Calculated properties

We ran r²SCAN on La2Pd6As (space group R-3m, no. 166) and found that its energy above the ground-state hull is 26 meV per atom, its E_coh is 4.78 eV/atom, its density of states at the Fermi level is 0.58 per eV per atom, its bare electronic specific heat coefficient γ is 12.33 mJ/(mol K²) and its mass per unit volume is 9.57 g cm⁻³.

When La2PtSn3 (space group Cm) is calculated with r²SCAN, the energy above the ground-state hull is 70 meV per atom, the E_coh is 4.77 eV/atom, the density of states at the Fermi level is 0.36 per eV per atom, the bare electronic specific heat coefficient γ is 5.10 mJ/(mol K²), the mass per unit volume is 8.62 g cm⁻³ and the formation energy E_f calculated with spin–orbit coupling (SOC) is -0.879 eV/atom.

When AgAl3 (space group Pmmn, no. 59) is calculated with r²SCAN, the energy above the ground-state hull is 6 meV per atom, the E_coh is 3.43 eV/atom, the density of states at the Fermi level is 0.28 per eV per atom, the bare electronic specific heat coefficient γ is 2.60 mJ/(mol K²) and the mass per unit volume is 4.85 g cm⁻³.

When HfZr14Ti (space group Amm2, no. 38) is calculated with r²SCAN, the energy above the ground-state hull is 73 meV per atom, the E_coh is 5.60 eV/atom, the density of states at the Fermi level is 1.13 per eV per atom, the bare electronic specific heat coefficient γ is 42.7 mJ/(mol K²), the mass per unit volume is 6.79 g cm⁻³ and the formation energy E_f calculated with spin–orbit coupling (SOC) is 0.067 eV/atom.